First-principles data

| compound | space group | functional | remark | result |
|---|---|---|---|---|
| Cd4TeSe3 | P-43m | bond-order (force field) | - | cell volume V 232.7 Å³; number of atoms in the cell 8; volume per atom 29.08 Å³ |
| rhombohedral Hg4 Mg1 Se2 Te3 | R3m | r²SCAN | - | unit cell volume (hexagonal axes) 981.8 Å³; number of atoms in the cell 30 |
| rhombohedral Ca4 Hf1 O6 | R-3c | SevenNet-0 (machine-learned potential) | - | volume of the conventional unit cell (hexagonal axes, 66 atoms) 924.8 Å³ |
| trigonal As3 Ga2 In4 P3 | P3m1 | DFT-LDA | - | unit cell volume 293.7 Å³; number of atoms in the cell 12; volume per atom 24.47 Å³ |
| cubic Ge1 Hf1 | Fm-3m | r2SCAN+SOC | - | cell volume V 158.5 Å³; number of formula units Z 4 |
| Mn5SiO12 | Cmmm | r2SCAN+U | - | volume of the unit cell 323.6 Å³; number of atoms in the cell 36 |
| trigonal Ba3 Br2 Ge1 | P-3m1 | r2SCAN+rVV10 | - | volume of the unit cell (6 atoms) 201.7 Å³; volume per atom 33.62 Å³ |
| WC-type NbN | - | GGA-PBEsol | - | unit cell volume 21.32 Å³; number of formula units Z 1; volume per atom 10.66 Å³ |
| tetragonal Ce1 Ni2 Sn2 | P4/nmm | r²SCAN | - | cell volume V 198.6 Å³; number of atoms in the cell 10 |
| tetragonal Au1 Ru1 Sc2 | P4/mmm | r²SCAN | - | unit cell volume (Z = 1) 71.31 Å³ |
| cubic Au1 In2 | Fm-3m | GGA-PBEsol | - | unit cell volume (Z = 4) 279.3 Å³ |
| rhombohedral Cs4 S1 Se1 | R-3m | r²SCAN | - | volume of the unit cell (hexagonal axes, 18 atoms) 858.4 Å³ |
| tetragonal As1 Ba1 Fe2 P1 | I4mm | MACE-MPA-0 (machine-learned potential) | - | unit-cell volume 187.7 Å³; number of formula units Z 2 |
| hexagonal Nb1 Se8 Ta2 W1 | P-6m2 | r2SCAN+D3(BJ) | - | conventional cell volume (12 atoms) 261.4 Å³ |
| orthorhombic Cr3 Rh13 | Amm2 | PET-OMat-S (machine-learned potential) | - | cell volume V 439.5 Å³; number of atoms in the cell 32 |
| YAu2 | I4/mmm | GGA-PBE | - | conventional cell volume 127.4 Å³; number of formula units Z 2 |
| Zn4Hf4BiSb3 | I4mm | r²SCAN | - | unit-cell volume 512.3 Å³; number of formula units Z 2; volume per atom 21.34 Å³ |
| La5CoSn | P4/mmm | r²SCAN | - | unit-cell volume 206.9 Å³; number of atoms in the cell 7 |
| cubic Al1 Co4 Li1 Se8 | F-43m | GGA-PBEsol | - | cell volume V (Z = 4) 1018 Å³ |
| Al | - | GGA-PBE | - | volume of the conventional unit cell (4 atoms) 65.87 Å³ |
| InGa2N3 | I-4m2 | DFT-LDA | - | unit cell volume 149.7 Å³; number of formula units Z 2; volume per atom 12.47 Å³ |
| tetragonal Sb1 Zr3 | P42/n | GGA-PBEsol | - | volume of the conventional unit cell 716.2 Å³; number of atoms in the cell 32 |
| Sn2MnTe4 | C2/m | HSE | doubtful: it relaxed to a cell whose proportions differ from the given one's by over 8% | unit cell volume (14 atoms) 433.3 Å³; volume per atom 30.95 Å³ |
| hexagonal As1 Fe1 Ni1 | P-62m | WC | not the ground state | volume of the unit cell (9 atoms) 108.7 Å³ |
| KIBr2 | R-3m | SevenNet-0 (machine-learned potential) | - | cell volume (hexagonal axes) 627.4 Å³; number of atoms in the cell 12; volume per atom 52.28 Å³ |
| CaPtGe | P21/c | r²SCAN | - | cell volume 249.0 Å³; number of atoms in the cell 12 |
| orthorhombic Au2 Ba1 Se4 Si1 | I222 | r²SCAN | - | volume of the unit cell 445.5 Å³; number of atoms in the cell 16 |
| tetragonal In5 Mg1 Zr4 | P4/mmm | r²SCAN | - | unit-cell volume 220.3 Å³; number of formula units Z 1 |
| triclinic B1 C1 Mn2 O6 | P-1 | r²SCAN | - | conventional cell volume (Z = 2) 193.6 Å³ |
| SnSe2O6 | Pa-3 | DFT-LDA | - | unit cell volume 522.7 Å³; number of atoms in the cell 36 |
| trigonal Cd1 In2 P3 Rb1 | P3m1 | r²SCAN | - | unit cell volume 189.8 Å³; number of formula units Z 1 |
| tetragonal Sn1 Ta8 | I4/mmm | MACE-MPA-0 (machine-learned potential) | - | unit cell volume 336.7 Å³; number of atoms in the cell 18; volume per atom 18.71 Å³ |